Computed values

Formula, Space group, Method, Result
Eu1 Hg2 In1, Fm-3m, r2SCAN, mean Bader atomic volume of europium 19.8 Å3; mean Bader atomic volume of mercury 28.2 Å3; mean Bader atomic volume of indium 24.9 Å3
F12 Ni1 Rb2 Rh3, R-3m, r²SCAN+U, mean Bader atomic volume of rubidium 30.0 Å3; mean Bader atomic volume of nickel 8.6 Å3; mean Bader atomic volume of rhodium 12.9 Å3; mean Bader atomic volume of fluorine 14.3 Å3
C9H14O5, P21, r²SCAN+rVV10, mean Bader atomic volume of carbon 7.1 Å3; mean Bader atomic volume of hydrogen 6.3 Å3; mean Bader atomic volume of oxygen 15.1 Å3
Ti3Al, P63/mmc, r2SCAN, mean Bader atomic volume of titanium 14.7 Å3; mean Bader atomic volume of aluminum 22.0 Å3
Li4 Se8 U1 Y3, R-3m, r2SCAN, mean Bader atomic volume of lithium 4.1 Å3; mean Bader atomic volume of yttrium 15.1 Å3; mean Bader atomic volume of uranium 21.8 Å3; mean Bader atomic volume of selenium 36.8 Å3
Ge2 Rh1 Zn2, C2/m, r2SCAN, mean Bader atomic volume of rhodium 17.7 Å3; mean Bader atomic volume of zinc 13.6 Å3; mean Bader atomic volume of germanium 17.3 Å3
BaCdP4O12, P21/c, r2SCAN, mean Bader atomic volume of barium 24.5 Å3; mean Bader atomic volume of cadmium 15.1 Å3; mean Bader atomic volume of phosphorus 2.9 Å3; mean Bader atomic volume of oxygen 16.4 Å3
Ga2 I6 In1 Y1, R3, r²SCAN+rVV10, mean Bader atomic volume of yttrium 16.1 Å3; mean Bader atomic volume of indium 32.2 Å3; mean Bader atomic volume of gallium 24.0 Å3; mean Bader atomic volume of iodine 50.9 Å3
C12H34Cl2N2O2, P-1, r²SCAN+rVV10, mean Bader atomic volume of carbon 8.8 Å3; mean Bader atomic volume of hydrogen 5.6 Å3; mean Bader atomic volume of oxygen 19.8 Å3; mean Bader atomic volume of nitrogen 7.3 Å3; mean Bader atomic volume of chlorine 34.6 Å3
Au2 Ba2 P1 Sn1, P-6m2, r2SCAN, mean Bader atomic volume of barium 27.6 Å3; mean Bader atomic volume of gold 30.1 Å3; mean Bader atomic volume of tin 31.6 Å3; mean Bader atomic volume of phosphorus 27.6 Å3
Au1 La4 P1 Te2, P2/m, r²SCAN+rVV10, mean Bader atomic volume of lanthanum 23.8 Å3; mean Bader atomic volume of gold 37.3 Å3; mean Bader atomic volume of phosphorus 33.5 Å3; mean Bader atomic volume of tellurium 41.9 Å3
As2 Ca3 Rh1, Pnma, r2SCAN, mean Bader atomic volume of calcium 14.9 Å3; mean Bader atomic volume of rhodium 25.8 Å3; mean Bader atomic volume of arsenic 36.2 Å3
Al1 Ba1, R-3m, r²SCAN+rVV10, mean Bader atomic volume of barium 51.8 Å3; mean Bader atomic volume of aluminum 31.9 Å3
Bi1 Ni6 Y12, Im-3, r2SCAN, mean Bader atomic volume of yttrium 20.4 Å3; mean Bader atomic volume of nickel 26.5 Å3; mean Bader atomic volume of bismuth 48.4 Å3
Ce1 Cl2 Cs2 S2, I4/mmm, r²SCAN+rVV10, mean Bader atomic volume of cesium 38.7 Å3; mean Bader atomic volume of cerium 18.2 Å3; mean Bader atomic volume of sulfur 31.8 Å3; mean Bader atomic volume of chlorine 37.0 Å3
Ca1 La1 Ni1 Rh1, Amm2, r2SCAN, mean Bader atomic volume of calcium 14.7 Å3; mean Bader atomic volume of lanthanum 24.3 Å3; mean Bader atomic volume of nickel 24.0 Å3; mean Bader atomic volume of rhodium 27.7 Å3
Ca2 Ni1 Zn1, R3m, r²SCAN+rVV10, mean Bader atomic volume of calcium 24.6 Å3; mean Bader atomic volume of nickel 30.4 Å3; mean Bader atomic volume of zinc 25.7 Å3
K2 N1 Na1 O3, I4cm, r2SCAN, mean Bader atomic volume of potassium 20.1 Å3; mean Bader atomic volume of sodium 10.8 Å3; mean Bader atomic volume of nitrogen 13.0 Å3; mean Bader atomic volume of oxygen 19.1 Å3
RbCuScS3, Cmcm, r2SCAN, mean Bader atomic volume of rubidium 26.9 Å3; mean Bader atomic volume of copper 12.5 Å3; mean Bader atomic volume of scandium 10.1 Å3; mean Bader atomic volume of sulfur 29.4 Å3
K4 O12 Ra1 U3, R-3m, r2SCAN, mean Bader atomic volume of potassium 19.5 Å3; mean Bader atomic volume of radium 26.7 Å3; mean Bader atomic volume of uranium 14.4 Å3; mean Bader atomic volume of oxygen 16.2 Å3
Ca1 Ir1 N1 Si1, P4/nmm, r2SCAN, mean Bader atomic volume of calcium 13.3 Å3; mean Bader atomic volume of iridium 23.1 Å3; mean Bader atomic volume of silicon 6.4 Å3; mean Bader atomic volume of nitrogen 20.6 Å3
Ca1 Cl8 Li2 Zr1, P-1, r²SCAN+rVV10, mean Bader atomic volume of lithium 3.7 Å3; mean Bader atomic volume of calcium 13.4 Å3; mean Bader atomic volume of zirconium 11.6 Å3; mean Bader atomic volume of chlorine 33.3 Å3
Ag1 As3 O12 Ti2, R-3c, r2SCAN, mean Bader atomic volume of silver 21.9 Å3; mean Bader atomic volume of titanium 6.8 Å3; mean Bader atomic volume of arsenic 7.8 Å3; mean Bader atomic volume of oxygen 16.0 Å3
Rh5 Sn3, Pbam, r2SCAN, mean Bader atomic volume of rhodium 16.6 Å3; mean Bader atomic volume of tin 14.9 Å3
Bi2 Ca1 O6, P-31m, r2SCAN, mean Bader atomic volume of calcium 12.7 Å3; mean Bader atomic volume of bismuth 12.7 Å3; mean Bader atomic volume of oxygen 15.7 Å3
Ga3 Hf2 Mn1, P6_3/mmc, r2SCAN, mean Bader atomic volume of hafnium 16.5 Å3; mean Bader atomic volume of manganese 14.5 Å3; mean Bader atomic volume of gallium 17.1 Å3
Ga4 Pd3 Sn1 Sr2, P-4m2, r2SCAN, mean Bader atomic volume of strontium 18.7 Å3; mean Bader atomic volume of palladium 24.0 Å3; mean Bader atomic volume of gallium 18.5 Å3; mean Bader atomic volume of tin 25.1 Å3
C7H3BrFNO3, P2_1, r²SCAN+rVV10, mean Bader atomic volume of carbon 9.5 Å3; mean Bader atomic volume of hydrogen 5.3 Å3; mean Bader atomic volume of oxygen 16.5 Å3; mean Bader atomic volume of nitrogen 6.7 Å3; mean Bader atomic volume of bromine 35.1 Å3; mean Bader atomic volume of fluorine 15.6 Å3
BaAgZnF6, C2, r2SCAN, mean Bader atomic volume of silver 15.7 Å3; mean Bader atomic volume of barium 26.6 Å3; mean Bader atomic volume of zinc 8.6 Å3; mean Bader atomic volume of fluorine 16.2 Å3
Ag1 Ba1 Cd1 Cl6, C2, r²SCAN+rVV10, mean Bader atomic volume of silver 16.8 Å3; mean Bader atomic volume of barium 28.2 Å3; mean Bader atomic volume of cadmium 15.9 Å3; mean Bader atomic volume of chlorine 32.2 Å3
Cl6 Na1 Tl1 U1, P-31c, r²SCAN+U, mean Bader atomic volume of sodium 9.3 Å3; mean Bader atomic volume of thallium 34.3 Å3; mean Bader atomic volume of uranium 19.1 Å3; mean Bader atomic volume of chlorine 36.5 Å3
Y6SeS5, C2/m, r2SCAN, mean Bader atomic volume of yttrium 15.5 Å3; mean Bader atomic volume of selenium 30.7 Å3; mean Bader atomic volume of sulfur 27.2 Å3